First-principles data

Sb2TeS5 (Cmcm) | r²SCAN+rVV10 | energy above hull: 120 meV/atom | cohesive energy: 3.01 eV/atom | density: 3.69 g/cm³ | formation energy with spin-orbit coupling: -0.069 eV/atom
C₂₂H₁₈Cu₄I₄N₄S₂ (P1̄) | r²SCAN+rVV10 shifted to the HSE06 gap | computed onset above band gap: 0.30 eV | onset of direct absorption at 10 per μm: 2.84 eV | direct absorption at 589 nm: 0.00 per μm | efficiency of an ideal solar cell 0.5 μm thick by direct absorption: 11.5 %
CaO₂ (C2/c) | r²SCAN | density: 3.24 g/cm³ | energy above competing phases: -5 meV/atom | cohesive energy: 4.75 eV/atom [expt.: CaO2 (I4/mmm): density = 3.23 g/cm³]
Rb₂MnH₆ (Fm3̄m) | r²SCAN | mean spins with what they induce (Mn): 3 μB
Li₃H₃I₂ClBr₃ (Cm), (001) biaxial strain, ε = +0.5% | DD-r²SCANH+SOC | computed smallest direct gap: 6.828 eV
Nd₂NiGa₁₂ (P4/nbm) | r²SCAN | mean Bader basin volume (Nd): 20.8 Å³ | mean Bader basin volume (Ni): 14.4 Å³ | mean Bader basin volume (Ga): 18.4 Å³
C₁₇H₁₃ClO₆ (P1̄) | r²SCAN+rVV10 shifted to the HSE06 gap | refractive index at long wavelengths: 1.73 | electronic permittivity: 3.00 | refractive index at 589 nm: 1.76 | birefringence at long wavelengths: 0.172 | birefringence at 589 nm: 0.191 | Abbe number: 36
CsLiCoBr₄ (P2₁/m) | r²SCAN+U+rVV10 | field gradient Vzz (Cs): -1.32 ×10²¹ V/m² | field gradient's asymmetry (Cs): 0.10 | quadrupole coupling size (Cs): 0.110 MHz | highest NQR line (Cs): 0.023 MHz | field gradient Vzz (Li): -0.011 ×10²¹ V/m² | field gradient's asymmetry (Li): 0.79
LiInUBr6 (P-31c) | r²SCAN+U shifted to the HSE06 gap | refractive index at long wavelengths: 1.93 | electronic permittivity: 3.71 | refractive index at 589 nm: 2.03 | birefringence at long wavelengths: 0.012 | birefringence at 589 nm: 0.020 | onset of direct absorption at 1 per μm: 2.37 eV
Cs₂MnF₅ (P4/mmm) | PBEsol+DMFT | computed band gap: 3.3 eV
LaFe2SiP (I4mm) | r²SCAN | mean Bader charge (La): 1.50 e | mean Bader charge (Fe): 0.13 e | mean Bader charge (Si): -0.59 e | mean Bader charge (P): -1.18 e
TiMo3 (Fm-3m) | HSE06 | lowest optical phonon at the zone centre (negative if imaginary): 200.8 cm⁻¹
ZrPt6In (P4/mmm) | r²SCAN | formation energy: -0.8 eV per atom
PdS (P4₂/mmc) | HSE06 | computed band gap: 1.0 eV [expt.: PdS (P42/m): band gap = 1.6 eV (approximate, n-type)]
ordered Ga₀.₂₅Al₀.₇₅P (P4̄3m), antisite P on the Ga sublattice (PGa) | r²SCAN with HSE06 band edges | unpaired electrons (charge +2): 0.00 | unpaired electrons (charge +1): 1 | unpaired electrons (charge 0): 0.00 | unpaired electrons (charge -1): 1
CaCoN (P4₂/mmc) | r²SCAN+U (remark: without LO-TO splitting) | highest zone-center phonon frequency: 804 cm⁻¹
MgMo₂O₄ (Fd3̄m) | r²SCAN+U | free path beyond which half of the heat is carried at 300 K by the Boltzmann equation in r2SCAN+U: 163.5 nm | share of the heat-carrying phonons' scattering that is by four-phonon collisions at 300 K by the Boltzmann equation in r2SCAN+U: 21.0 % | share of the lattice thermal conductivity in r2SCAN+U at 300 K that is left in grains of 50 nm: 31.2 %
TiV2Te6 (P-1) | r²SCAN+rVV10 | states at the Fermi level: 0.32 per eV per atom
FeCo₂Mg₄ (I4/mmm), same cell size and shape as FeCo₂Al₄ | r²SCAN (remark: doubtful) | lowest optical phonon at the zone centre (negative if imaginary): -96.41 cm⁻¹
ordered ZnS₀.₅Se₀.₂₅Te₀.₂₅ (P3m1) | Stillinger-Weber (force field) | shear modulus (Hill average): 35.96 GPa | Young's modulus (Hill average): 96.14 GPa | elastic constant C11: 168.6 GPa | elastic constant C12: 84.72 GPa | elastic constant C13: 64.35 GPa | elastic constant C33: 131.5 GPa
BaAs2 (Pc), interstitial H | r²SCAN+rVV10 with HSE06 band edges (remark: further charges may be stable) | transition level above valence band (+1/-1): 0.74 eV | transition level below conduction band (+1/-1): 0.08 eV
Ca₄ScZn₅(100) surface (P4/mmm), Ca₄Sc termination above 5 Zn | r²SCAN | work function: 3.0 eV
Cs₃Tb₂Br₉ (R3̄c), 300 K | r²SCAN+rVV10 | lattice thermal conductivity (a): 0.27 W/(m K) | lattice thermal conductivity (b): 0.27 W/(m K) | lattice thermal conductivity (c): 0.32 W/(m K)
Ta₆CN (P3̄1c) | r²SCAN | formation energy: -0.5 eV per atom